Calculated properties

Task: estimate the r2SCAN result for Ti2FeCo3 (space group #166).
Answer: imaginary part of the interband dielectric function at 0.5 eV 83, imaginary part of the interband dielectric function at 0.75 eV 59, imaginary part of the interband dielectric function at 1 eV 49, imaginary part of the interband dielectric function at 1.25 eV 45, imaginary part of the interband dielectric function at 1.5 eV 34 and imaginary part of the interband dielectric function at 2 eV 27

Q: What does r2SCAN give for Cu5AgAu6 (space group Immm)?
A: The imaginary part of the interband dielectric function at 3 eV is 7.5 and the imaginary part of the interband dielectric function at 5 eV is 4.7.

Q: What does r2SCAN give for ScAs (space group P63/mmc)?
A: The imaginary part of the interband dielectric function at 0.5 eV is 10, the imaginary part of the interband dielectric function at 0.75 eV is 11, the imaginary part of the interband dielectric function at 1 eV is 13, the imaginary part of the interband dielectric function at 1.25 eV is 13, the imaginary part of the interband dielectric function at 1.5 eV is 12 and the imaginary part of the interband dielectric function at 2 eV is 11.

Q: What does r2SCAN give for Nb3AuZn (space group #198)?
A: The imaginary part of the interband dielectric function at 0.5 eV is 109, the imaginary part of the interband dielectric function at 0.75 eV is 77, the imaginary part of the interband dielectric function at 1 eV is 60, the imaginary part of the interband dielectric function at 1.25 eV is 50, the imaginary part of the interband dielectric function at 1.5 eV is 43 and the imaginary part of the interband dielectric function at 2 eV is 29.

Task: estimate the r2SCAN+rVV10 result for La3PS2 (space group Immm).
Answer: imaginary part of the interband dielectric function at 0.5 eV 7.5, imaginary part of the interband dielectric function at 0.75 eV 1.7, imaginary part of the interband dielectric function at 1 eV 0.73, imaginary part of the interband dielectric function at 1.25 eV 0.60, imaginary part of the interband dielectric function at 1.5 eV 0.54 and imaginary part of the interband dielectric function at 2 eV 1.0

Q: What does r2SCAN+rVV10 give for La2GeSe (space group #59)?
A: The imaginary part of the interband dielectric function at 0.5 eV is 22, the imaginary part of the interband dielectric function at 0.75 eV is 17, the imaginary part of the interband dielectric function at 1 eV is 15, the imaginary part of the interband dielectric function at 1.25 eV is 12, the imaginary part of the interband dielectric function at 1.5 eV is 11 and the imaginary part of the interband dielectric function at 2 eV is 8.7.

Task: estimate the r2SCAN result for Pt8Ga2Ge (space group #12).
Answer: imaginary part of the interband dielectric function at 0.5 eV 81, imaginary part of the interband dielectric function at 0.75 eV 55, imaginary part of the interband dielectric function at 1 eV 47, imaginary part of the interband dielectric function at 1.25 eV 37, imaginary part of the interband dielectric function at 1.5 eV 28 and imaginary part of the interband dielectric function at 2 eV 21

Q: What does r2SCAN give for Pd6AgSn (space group #123)?
A: The imaginary part of the interband dielectric function at 0.5 eV is 88, the imaginary part of the interband dielectric function at 0.75 eV is 48, the imaginary part of the interband dielectric function at 1 eV is 27, the imaginary part of the interband dielectric function at 1.25 eV is 22, the imaginary part of the interband dielectric function at 1.5 eV is 20 and the imaginary part of the interband dielectric function at 2 eV is 18.

Task: estimate the r2SCAN result for Sr2ZrRh4Sb3 (space group #115).
Answer: imaginary part of the interband dielectric function at 0.5 eV 54, imaginary part of the interband dielectric function at 0.75 eV 25, imaginary part of the interband dielectric function at 1 eV 23, imaginary part of the interband dielectric function at 1.25 eV 18, imaginary part of the interband dielectric function at 1.5 eV 14 and imaginary part of the interband dielectric function at 2 eV 11

Q: What does r2SCAN give for BaPt6B2 (space group #191)?
A: The imaginary part of the interband dielectric function at 3 eV is 13 and the imaginary part of the interband dielectric function at 5 eV is 6.6.

Q: What does r2SCAN give for Fe5Pt (space group #65)?
A: The imaginary part of the interband dielectric function at 0.5 eV is 53, the imaginary part of the interband dielectric function at 0.75 eV is 35, the imaginary part of the interband dielectric function at 1 eV is 29, the imaginary part of the interband dielectric function at 1.25 eV is 26, the imaginary part of the interband dielectric function at 1.5 eV is 22 and the imaginary part of the interband dielectric function at 2 eV is 18.

Q: What does r2SCAN give for Ba2Pd4ZnGe3 (space group #115)?
A: The imaginary part of the interband dielectric function at 3 eV is 6.2 and the imaginary part of the interband dielectric function at 5 eV is 6.1.